Within r²SCAN, Ti₆VZn₅ in Cmmm, orthorhombic is found to have a ρλ product along the least favorable axis of 57.6 ×10⁻¹⁶ Ω m².
Within r²SCAN, MnRh₄ in I4/m, tetragonal is found to have a ρλ product along the least favorable axis of 10.7 ×10⁻¹⁶ Ω m².
Cs₇Au₄F in C2/m, monoclinic was studied in r²SCAN, where its ρλ product along the least favorable axis equals 92.6 ×10⁻¹⁶ Ω m² and its spin polarization of the current equals 5 %.
AgSb₃ in R3̄m, rhombohedral was studied in r2SCAN+rVV10, where its ρλ product along the least favorable axis equals 10.2 ×10⁻¹⁶ Ω m².
Within r²SCAN, TiTaZn in Cmme, orthorhombic is found to have a ρλ product along the least favorable axis of 22.0 ×10⁻¹⁶ Ω m².
Y₅Ru₂Ga in I4/mcm, tetragonal was studied in r²SCAN, where its ρλ product along the least favorable axis equals 26.8 ×10⁻¹⁶ Ω m² and its spin polarization of the current equals -5 %.
Within r²SCAN, Ca3Zn2Si4 in C2/m is found to have a ρλ product along the least favorable axis of 130 ×10⁻¹⁶ Ω m².
Hf4ZnC2As in P-6m2 was studied in r²SCAN, where its ρλ product along the least favorable axis equals 55.2 ×10⁻¹⁶ Ω m².
Within r²SCAN, Y₂AuAl in P4/mmm, tetragonal is found to have a ρλ product along the least favorable axis of 19.1 ×10⁻¹⁶ Ω m².
Y₈Pd₂Cu in C2/m, monoclinic was studied in r²SCAN, where its ρλ product along the least favorable axis equals 30.5 ×10⁻¹⁶ Ω m² and its spin polarization of the current equals 0.0 %.
Within r²SCAN, Zr6Ga2C in P21/c is found to have a ρλ product along the least favorable axis of 38.7 ×10⁻¹⁶ Ω m² and a spin polarization of the current of -2 %.
Within r²SCAN, La₃ZnAl₂ in P4/mmm, tetragonal is found to have a ρλ product along the least favorable axis of 24.4 ×10⁻¹⁶ Ω m².
FeCo₃Ir in C2/m, monoclinic was studied in r²SCAN, where its ρλ product along the least favorable axis equals 10.2 ×10⁻¹⁶ Ω m² and its spin polarization of the current equals 38 %.
HfZrPd₄Al₂ in P6̄m2, hexagonal was studied in r²SCAN, where its ρλ product along the least favorable axis equals 17.7 ×10⁻¹⁶ Ω m².
Y₂TiPt₉ in P4/mmm, tetragonal was studied in r²SCAN, where its ρλ product along the least favorable axis equals 20.7 ×10⁻¹⁶ Ω m².
Within r²SCAN, Sr₂Mg₅Zn₅ in Pmmm, orthorhombic is found to have a ρλ product along the least favorable axis of 17.1 ×10⁻¹⁶ Ω m².
Ni2PdPt in Pmmm was studied in r²SCAN, where its ρλ product along the least favorable axis equals 7.18 ×10⁻¹⁶ Ω m² and its spin polarization of the current equals 21 %.
Within r²SCAN, Ni₃Pt in Pmmm, orthorhombic is found to have a ρλ product along the least favorable axis of 7.02 ×10⁻¹⁶ Ω m² and a spin polarization of the current of 27 %.
Within r²SCAN, Y₃Zn₂Al in P3̄m1, trigonal is found to have a ρλ product along the least favorable axis of 20.3 ×10⁻¹⁶ Ω m².
ZrTi4Co5 in P4/mmm was studied in r²SCAN, where its ρλ product along the least favorable axis equals 24.0 ×10⁻¹⁶ Ω m² and its spin polarization of the current equals 54 %.
Within r²SCAN, Rh5Ir7 in C2/m is found to have a ρλ product along the least favorable axis of 7.50 ×10⁻¹⁶ Ω m².
Sc₈CoGa₃ in P6₃mc, hexagonal was studied in r²SCAN, where its ρλ product along the least favorable axis equals 256 ×10⁻¹⁶ Ω m².
Within r²SCAN, BaAgZn in P6̄m2, hexagonal is found to have a ρλ product along the least favorable axis of 18.2 ×10⁻¹⁶ Ω m².
BaLaPd₂ in P2₁/m, monoclinic was studied in r²SCAN, where its ρλ product along the least favorable axis equals 24.3 ×10⁻¹⁶ Ω m².
Within r²SCAN, La₃MgNi₃ in Cmcm, orthorhombic is found to have a ρλ product along the least favorable axis of 23.5 ×10⁻¹⁶ Ω m².
Within r²SCAN, SrScIn₂ in P4/mmm, tetragonal is found to have a ρλ product along the least favorable axis of 21.5 ×10⁻¹⁶ Ω m².
V₆Zn₇ in R3̄m, rhombohedral was studied in r²SCAN, where its ρλ product along the least favorable axis equals 39.2 ×10⁻¹⁶ Ω m².
Within r²SCAN, Ca2RuSn3 in P63/mmc is found to have a ρλ product along the least favorable axis of 146 ×10⁻¹⁶ Ω m².
Within r²SCAN, Y₂Zn₁₆In in R3m, rhombohedral is found to have a ρλ product along the least favorable axis of 22.5 ×10⁻¹⁶ Ω m².
Within r2SCAN+rVV10, Na₃Mn₂CrTe₆ in C2/m, monoclinic is found to have a ρλ product along the least favorable axis of 88.3 ×10⁻¹⁶ Ω m² and a spin polarization of the current of 100 %.
Cu₅Al₂ in Cccm, orthorhombic was studied in r²SCAN, where its ρλ product along the least favorable axis equals 9.88 ×10⁻¹⁶ Ω m².
Within r²SCAN, ScAg₂Bi in P4/mmm, tetragonal is found to have a ρλ product along the least favorable axis of 33.2 ×10⁻¹⁶ Ω m².